r²SCAN+rVV10 run on La4AsSe3 (Cmmm) finished: distance to the convex hull = 0.0 meV per atom, atomization energy per atom = 5.71 eV/atom, DOS(EF) = 0.49 per eV per atom, band-structure Sommerfeld coefficient γ_band = 9.28 mJ/(mol K²), crystal density = 6.33 g/cc
r²SCAN+rVV10 run on chromium tin selenide CrSnSe₄ (C2/m) finished: distance to the convex hull = 64 meV per atom, atomization energy per atom = 3.51 eV/atom, DOS(EF) = 0.51 per eV per atom, band-structure Sommerfeld coefficient γ_band = 7.26 mJ/(mol K²), crystal density = 5.76 g/cc, spin-orbit-corrected formation energy per atom = -0.506 eV/atom
r²SCAN run on Y-Ni-Rh-Zn compound Y₂Ni₂Rh₅Zn (P4/mbm) finished: distance to the convex hull = 84 meV per atom, atomization energy per atom = 5.09 eV/atom, DOS(EF) = 0.76 per eV per atom, band-structure Sommerfeld coefficient γ_band = 17.9 mJ/(mol K²), crystal density = 9.33 g/cc
r²SCAN run on Pt-Hf-Ga compound Pt₂HfGa (P6₃/mmc) finished: distance to the convex hull = 0.0 meV per atom, atomization energy per atom = 6.22 eV/atom, DOS(EF) = 0.41 per eV per atom, band-structure Sommerfeld coefficient γ_band = 3.92 mJ/(mol K²), crystal density = 15.59 g/cc, spin-orbit-corrected formation energy per atom = -1.065 eV/atom
r²SCAN run on Sr-Ir compound SrIr₃ (R3̄m) finished: distance to the convex hull = 86 meV per atom, atomization energy per atom = 5.99 eV/atom, DOS(EF) = 0.98 per eV per atom, band-structure Sommerfeld coefficient γ_band = 9.28 mJ/(mol K²), crystal density = 14.82 g/cc, spin-orbit-corrected formation energy per atom = -0.212 eV/atom
r²SCAN run on Ir-Au-Sn compound IrAuSn₄ (P4/mmm) finished: distance to the convex hull = 27 meV per atom, atomization energy per atom = 4.10 eV/atom, DOS(EF) = 0.35 per eV per atom, band-structure Sommerfeld coefficient γ_band = 4.98 mJ/(mol K²), crystal density = 10.33 g/cc, spin-orbit-corrected formation energy per atom = -0.170 eV/atom
r²SCAN run on Mg-Cr-Pt compound Mg₃CrPt₁₂ (P4/mmm) finished: distance to the convex hull = 0.0 meV per atom, atomization energy per atom = 5.36 eV/atom, DOS(EF) = 0.89 per eV per atom, band-structure Sommerfeld coefficient γ_band = 33.6 mJ/(mol K²), crystal density = 16.98 g/cc, spin-orbit-corrected formation energy per atom = -0.529 eV/atom
r²SCAN run on Y-Mg-Pt compound YMgPt (Pnma) finished: distance to the convex hull = 0.0 meV per atom, atomization energy per atom = 4.85 eV/atom, DOS(EF) = 0.49 per eV per atom, band-structure Sommerfeld coefficient γ_band = 3.45 mJ/(mol K²), crystal density = 8.04 g/cc, spin-orbit-corrected formation energy per atom = -1.001 eV/atom
r²SCAN+U run on strontium manganese ruthenium oxide Sr₁₀MnRu₄O₂₀ (I4/mmm) finished: distance to the convex hull = 6 meV per atom, DOS(EF) = 0.15 per eV per atom, band-structure Sommerfeld coefficient γ_band = 12.2 mJ/(mol K²), crystal density = 5.79 g/cc
r²SCAN run on strontium ruthenium oxide SrRuO₃ (R3̄c) finished: distance to the convex hull = 0.0 meV per atom, atomization energy per atom = 5.37 eV/atom, DOS(EF) = 0.23 per eV per atom, band-structure Sommerfeld coefficient γ_band = 2.65 mJ/(mol K²), crystal density = 6.48 g/cc [experiment: SrRuO3 (Pnma): Sommerfeld coefficient = 33 mJ/(mol K²); SrRuO3 (orthorhombic, Pnma): density = 6.484 g/cm³]
r²SCAN run on Ni9InSi2 (P4/mmm) finished: distance to the convex hull = 34 meV per atom, atomization energy per atom = 4.76 eV/atom, DOS(EF) = 0.64 per eV per atom, band-structure Sommerfeld coefficient γ_band = 18.0 mJ/(mol K²), crystal density = 8.69 g/cc
r²SCAN run on Au-Zn-Sn compound Au₆Zn₅Sn (P2/m) finished: distance to the convex hull = 81 meV per atom, atomization energy per atom = 2.73 eV/atom, DOS(EF) = 0.25 per eV per atom, band-structure Sommerfeld coefficient γ_band = 7.2 mJ/(mol K²), crystal density = 13.52 g/cc, spin-orbit-corrected formation energy per atom = -0.139 eV/atom
r²SCAN run on zirconium cobalt silicide Zr₂Co₃Si₅ (Ibam) finished: distance to the convex hull = 0.0 meV per atom, atomization energy per atom = 5.59 eV/atom, DOS(EF) = 0.27 per eV per atom, band-structure Sommerfeld coefficient γ_band = 6.4 mJ/(mol K²), crystal density = 6.11 g/cc
r²SCAN run on Sc2MnC3 (Pbam) finished: distance to the convex hull = 24 meV per atom, atomization energy per atom = 6.16 eV/atom, DOS(EF) = 0.27 per eV per atom, band-structure Sommerfeld coefficient γ_band = 3.90 mJ/(mol K²), crystal density = 4.47 g/cc
r²SCAN run on Tb-Hg compound TbHg (Pm3̄m) (remark: 4f levels left out) finished: distance to the convex hull = 0.0 meV per atom, DOS(EF) = 0.81 per eV per atom, band-structure Sommerfeld coefficient γ_band = 3.82 mJ/(mol K²), crystal density = 11.72 g/cc, spin-orbit-corrected formation energy per atom = -0.617 eV/atom
r²SCAN run on Nb-Ni-Cu compound NbNi₁₄Cu (P4/mmm) finished: distance to the convex hull = 56 meV per atom, atomization energy per atom = 4.73 eV/atom, DOS(EF) = 1.11 per eV per atom, band-structure Sommerfeld coefficient γ_band = 41.8 mJ/(mol K²), crystal density = 9.25 g/cc
r²SCAN run on FeRh5Pd2 (I4/mmm) finished: distance to the convex hull = 61 meV per atom, atomization energy per atom = 5.03 eV/atom, DOS(EF) = 1.01 per eV per atom, band-structure Sommerfeld coefficient γ_band = 18.96 mJ/(mol K²), crystal density = 11.68 g/cc
r²SCAN+rVV10 run on Ba₅BiAt₅ (C2/m) finished: distance to the convex hull = 23 meV per atom, DOS(EF) = 0.47 per eV per atom, band-structure Sommerfeld coefficient γ_band = 12.2 mJ/(mol K²), crystal density = 6.08 g/cc, spin-orbit-corrected formation energy per atom = -1.414 eV/atom
r²SCAN run on Mg-Rh-Ga compound Mg₃Rh₂Ga (Fd3̄m) finished: distance to the convex hull = 0.0 meV per atom, atomization energy per atom = 3.69 eV/atom, DOS(EF) = 0.34 per eV per atom, band-structure Sommerfeld coefficient γ_band = 4.80 mJ/(mol K²), crystal density = 5.78 g/cc
r²SCAN run on HgIr(PO₄)₂ (C2/m) finished: distance to the convex hull = 28 meV per atom, atomization energy per atom = 4.72 eV/atom, DOS(EF) = 0.20 per eV per atom, band-structure Sommerfeld coefficient γ_band = 5.6 mJ/(mol K²), crystal density = 6.19 g/cc, spin-orbit-corrected formation energy per atom = -1.647 eV/atom
r²SCAN run on calcium indium bismuth nitride Ca₂InBiN (P4/mmm) finished: distance to the convex hull = 90 meV per atom, atomization energy per atom = 3.50 eV/atom, DOS(EF) = 0.16 per eV per atom, band-structure Sommerfeld coefficient γ_band = 1.90 mJ/(mol K²), crystal density = 6.09 g/cc, spin-orbit-corrected formation energy per atom = -0.758 eV/atom
r²SCAN run on Mg-Ir-Sn compound MgIrSn (F4̄3m) finished: distance to the convex hull = 11 meV per atom, atomization energy per atom = 4.43 eV/atom, DOS(EF) = 0.49 per eV per atom, band-structure Sommerfeld coefficient γ_band = 3.45 mJ/(mol K²), crystal density = 9.18 g/cc, spin-orbit-corrected formation energy per atom = -0.376 eV/atom
r²SCAN run on Mn-Ni-Cu compound MnNiCu₂ (I4/mmm) finished: distance to the convex hull = 64 meV per atom, atomization energy per atom = 4.00 eV/atom, DOS(EF) = 0.38 per eV per atom, band-structure Sommerfeld coefficient γ_band = 3.56 mJ/(mol K²), crystal density = 8.47 g/cc
r²SCAN run on V2Ni8Pd (P-1) finished: distance to the convex hull = 77 meV per atom, atomization energy per atom = 4.70 eV/atom, DOS(EF) = 0.84 per eV per atom, band-structure Sommerfeld coefficient γ_band = 21.9 mJ/(mol K²), crystal density = 9.12 g/cc